Computed values

We ran DFT-r2SCAN on Cu6ZnGa3 (P21/m) and found that its net moment is 0.00 μB/formula unit.
We ran DFT-r2SCAN on Sr2ZnAl7 (P-4m2) and found that its net moment is 0.00 μB/formula unit.
We ran PBEsol+U on VNbO4 (Pmma) (remark: another spin order may be lower) and found that its net moment is 2.00 μB/formula unit.
When VGeO4 (I-4) is calculated with DFT-PBEsol, the net moment is 1.00 μB/formula unit.
We ran DFT (LDA) on MnAu5 (P-62m) (remark: other calculations of this phase find no net moment) and found that its net moment is 4.26 μB/formula unit.
When Ba3Mn2FeO9 (P3m1) is calculated with DFT-PBEsol (remark: another spin order may be lower), the net moment is 4.02 μB/formula unit.
We ran DFT-PBE on TiAuSn (F-43m) and found that its net moment is 0.84 μB/formula unit.
When monoclinic Li3Fe2(PO4)3 is calculated with r²SCAN+U, the net moment is 0.00 μB/formula unit.
We ran r²SCAN+rVV10 on SrMgP2Se6 (Pc) and found that its net moment is 0.00 μB/formula unit.
When Zr2(PO4)2(SeO4) (Pc) is calculated with r²SCAN+rVV10, the net moment is 0.00 μB/formula unit.
We ran DFT (LDA) on K2UZrO6 (Fm-3m) and found that its net moment is 0.00 μB/formula unit.
We ran r²SCAN+rVV10 on Al2SnO5 (Pnna) and found that its net moment is 0.00 μB/formula unit.
When MoPt2Ni (P4/mmm) is calculated with DFT (LDA), the net moment is 0.00 μB/formula unit.
We ran DFT-r2SCAN on HoNiP2 (I-4m2) (remark: 4f moments left out) and found that its net moment is 0.00 μB/formula unit.
When Ca2AlVO6 (R-3) is calculated with DFT-r2SCAN, the net moment is 0.00 μB/formula unit.
When Li2LaPd (Cmcm) is calculated with DFT-r2SCAN, the net moment is 0.00 μB/formula unit.
When LaSbO4 (P2/c) is calculated with DFT-r2SCAN, the net moment is 0.00 μB/formula unit.
We ran DFT-r2SCAN on AuZn5 (P-62m) and found that its net moment is 0.00 μB/formula unit.
When RbLiAl2Se4 (Ima2) is calculated with HSEsol, the net moment is 0.00 μB/formula unit.
We ran DFT-r2SCAN on klockmannite CuSe (P63/mmc) and found that its net moment is 0.00 μB/formula unit.
When CuMgAuO2 (Amm2) is calculated with DFT-r2SCAN, the net moment is 0.09 μB/formula unit.
We ran r²SCAN+rVV10 on PdPtTe3 (P21/m) and found that its net moment is 0.00 μB/formula unit.
We ran DFT-r2SCAN on Ni9Ge (P4/mmm) (remark: the magnetic order is undecided) and found that its net moment is 4.76 μB/formula unit.
When CeAgZnAs2 (P3m1) is calculated with r²SCAN+rVV10, the net moment is 0.00 μB/formula unit.
When Ba2Ni2Sb2N (C2/m) is calculated with DFT-r2SCAN, the net moment is 0.36 μB/formula unit.
When rock-salt TbTe is calculated with DFT-PBEsol (remark: other calculations of this phase find no net moment), the net moment is 5.50 μB/formula unit.
We ran DFT-PBEsol on L12 Fe3Ni (Pm-3m) and found that its net moment is 8.13 μB/formula unit.
When Li2O (Fm-3m) is calculated with DFT-PBEsol, the net moment is 0.00 μB/formula unit.
When Ti2IrGa3 (P63/mmc) is calculated with DFT-r2SCAN, the net moment is 1.95 μB/formula unit.
We ran r²SCAN+rVV10 on CsY14Ni7Si7Cl14 (P-6) and found that its net moment is 0.00 μB/formula unit.
When CsCuNiCl6 (C2) is calculated with r²SCAN+U+rVV10, the net moment is 2.00 μB/formula unit.
When Sc7Zr2 (Cmcm) is calculated with DFT-r2SCAN, the net moment is 3.05 μB/formula unit.